Task: estimate the DFT (r2SCAN) result for In-alloyed AuSn4 (In site fraction 5/16 on the Sn sublattice).
Answer: volume change vs. the unreacted elements -0.17 %, formation enthalpy -0.1090 eV/atom and energy relative to the lowest-energy decomposition products 0.0465 eV/atom

Q: What does DFT (r2SCAN) give for orthorhombic MgRuP in Pnma, no. 62?
A: The ΔE_hull is 0.0 meV/atom, the cohesive energy per atom is 4.49 eV/atom, the electronic density of states at the Fermi level N(EF) is 0.40 per eV per atom, the Sommerfeld constant without mass enhancement is 2.85 mJ/(mol K²) and the ρ is 5.93 g/cm3.

Task: estimate the PBEsol+DMFT result for cubic ZrFeRhGa (110) in F-43m, no. 216 (4.3-Å-thick slab).
Answer: electronic specific-heat coefficient γ 30.032 mJ/(mol K²)

Task: estimate the DFT (r2SCAN) result for tetragonal Cu2GaAlS4 in I-4, no. 82.
Answer: S_vib(50 K) 22.4 J/(mol K), S_vib(100 K) 69.6 J/(mol K), S_vib(200 K) 156.8 J/(mol K), S_vib(298 K) 223.2 J/(mol K), S_vib(600 K) 352.8 J/(mol K) and S_vib(1000 K) 452.8 J/(mol K)

Q: What does r2SCAN+rVV10 give for monoclinic CaSn5Te6 in C2/m, no. 12?
A: The CV,m at 50 K is 190 J/(mol K), the CV,m at 100 K is 262 J/(mol K), the CV,m at 200 K is 289 J/(mol K), the CV,m at 298 K is 294 J/(mol K), the CV,m at 600 K is 298 J/(mol K) and the CV,m at 1000 K is 299 J/(mol K).

Task: estimate the r2SCAN+DMFT at 600 K with a fixed double counting, paramagnetic result for B20 CoSi.
Answer: energy gap from paramagnetic DMFT 0.0 eV, DMFT mass renormalization 1.28, Sommerfeld coefficient γ per formula unit from DMFT 0.9 mJ/(mol K²), DMFT instantaneous local magnetic moment 1.279 μ_B and long-lived local magnetic moment (DMFT) 0.07 μ_B
Measurements on it find a Sommerfeld coefficient of 1.3 mJ/(mol K²).

Task: estimate the DFT (r2SCAN) result for monoclinic Pd3ZnSb in P21/m, no. 11.
Answer: ΔE_hull 77 meV/atom, cohesive energy per atom 3.69 eV/atom, electronic density of states at the Fermi level N(EF) 0.38 per eV per atom, Sommerfeld constant without mass enhancement 4.45 mJ/(mol K²), ρ 10.51 g/cm3 and SOC-corrected formation energy -0.422 eV/atom

Task: estimate the DFT (r2SCAN) result for W2FeB2 in P4/mbm.
Answer: ΔE_hull 0.0 meV/atom, cohesive energy per atom 6.97 eV/atom, electronic density of states at the Fermi level N(EF) 0.35 per eV per atom, Sommerfeld constant without mass enhancement 4.15 mJ/(mol K²), ρ 14.06 g/cm3 and SOC-corrected formation energy -0.360 eV/atom

Task: estimate the PBEsol+DMFT result for orthorhombic Zr3NiGe2Si2 in Pmm2, no. 25 (at a pressure of 20 GPa).
Answer: electronic specific-heat coefficient γ 7.080 mJ/(mol K²)

Q: What does PBEsol+DMFT give for monoclinic Ba4Mo2SO7 in C2/m, no. 12?
A: The electronic specific-heat coefficient γ is 39.17 mJ/(mol K²).

Q: What does DFT (r2SCAN) give for Ca3SbO6 in C2/m?
A: The ΔE_hull is 81 meV/atom, the cohesive energy per atom is 5.09 eV/atom, the electronic density of states at the Fermi level N(EF) is 0.16 per eV per atom, the Sommerfeld constant without mass enhancement is 3.8 mJ/(mol K²), the ρ is 4.11 g/cm3 and the SOC-corrected formation energy is -2.502 eV/atom.

Task: estimate the DFT (r2SCAN) result for orthorhombic Ca3Pd4P4 in Pmmm, no. 47.
Answer: ΔE_hull 0.0 meV/atom, cohesive energy per atom 4.35 eV/atom, electronic density of states at the Fermi level N(EF) 0.29 per eV per atom, Sommerfeld constant without mass enhancement 7.4 mJ/(mol K²) and ρ 5.54 g/cm3

Q: What does r2SCAN+rVV10 give for Sr3Rh2Bi4 in C2/m?
A: The ΔE_hull is 42 meV/atom, the cohesive energy per atom is 3.76 eV/atom, the electronic density of states at the Fermi level N(EF) is 0.42 per eV per atom, the Sommerfeld constant without mass enhancement is 9.00 mJ/(mol K²), the ρ is 8.38 g/cm3 and the SOC-corrected formation energy is -0.664 eV/atom.

Q: What does PBEsol+DMFT give for tetragonal MnFeAgAl3 in I4/mmm, no. 139?
A: The electronic specific-heat coefficient γ is 82.02 mJ/(mol K²).

Q: What does DFT (r2SCAN) give for monoclinic Ca3Au4Al7 in C2/m, no. 12?
A: The ΔE_hull is 16 meV/atom, the cohesive energy per atom is 3.84 eV/atom, the electronic density of states at the Fermi level N(EF) is 0.35 per eV per atom, the Sommerfeld constant without mass enhancement is 11.6 mJ/(mol K²), the ρ is 6.69 g/cm3 and the SOC-corrected formation energy is -0.645 eV/atom.

Task: estimate the DFT (r2SCAN) result for tetragonal Sr2Pd4As3P in P-4m2, no. 115.
Answer: ΔE_hull 30 meV/atom, cohesive energy per atom 4.03 eV/atom, electronic density of states at the Fermi level N(EF) 0.49 per eV per atom, Sommerfeld constant without mass enhancement 11.5 mJ/(mol K²) and ρ 7.27 g/cm3

Task: estimate the PBEsol+DMFT result for rhombohedral Co7Pt6 in R-3m, no. 166.
Answer: electronic specific-heat coefficient γ 282.8 mJ/(mol K²)

Task: estimate the r2SCAN+U result for triclinic Y2Co(SO4)2(TeO3)2 in P-1, no. 2.
Answer: S_vib(50 K) 40 J/(mol K), S_vib(100 K) 126 J/(mol K), S_vib(200 K) 290 J/(mol K), S_vib(298 K) 422 J/(mol K), S_vib(600 K) 718 J/(mol K) and S_vib(1000 K) 964 J/(mol K)

Q: What does DFT (r2SCAN) give for cubic TiAuIn in F-43m, no. 216?
A: The S_vib(50 K) is 12.6 J/(mol K), the S_vib(100 K) is 38.4 J/(mol K), the S_vib(200 K) is 80.1 J/(mol K), the S_vib(298 K) is 107.7 J/(mol K), the S_vib(600 K) is 158.7 J/(mol K) and the S_vib(1000 K) is 196.5 J/(mol K).

Q: What does PBEsol+DMFT give for a (111) film of Pd2Ni6N (about 8 Å thick (on the ordered crystal's own axes))?
A: The electronic specific-heat coefficient γ is 66.402 mJ/(mol K²).

Task: estimate the PBEsol+DMFT result for tetragonal Ti5Fe4Rh in P4/mmm, no. 123.
Answer: electronic specific-heat coefficient γ 22.97 mJ/(mol K²)

Q: What does DFT (r2SCAN) give for potarite (PdHg) in P4/mmm, no. 123?
A: The ΔE_hull is 0.0 meV/atom, the cohesive energy per atom is 2.51 eV/atom, the electronic density of states at the Fermi level N(EF) is 0.25 per eV per atom, the Sommerfeld constant without mass enhancement is 1.16 mJ/(mol K²), the ρ is 14.57 g/cm3 and the SOC-corrected formation energy is -0.257 eV/atom.
When it is measured, the density is 15.09 g/cm³ (potarite, calculated from cell, X-ray) and the formation enthalpy is -11.3 kcal/mol.

Task: estimate the PBEsol+DMFT result for monoclinic Ni5Ge in C2/m, no. 12 (biaxial ε∥ = +2%, (100) plane).
Answer: electronic specific-heat coefficient γ 34.488 mJ/(mol K²)

Q: What does DFT (r2SCAN) give for monoclinic KScH2As2O8 in C2/c, no. 15?
A: The CV,m at 50 K is 50 J/(mol K), the CV,m at 100 K is 111 J/(mol K), the CV,m at 200 K is 186 J/(mol K), the CV,m at 298 K is 232 J/(mol K), the CV,m at 600 K is 294 J/(mol K) and the CV,m at 1000 K is 321 J/(mol K).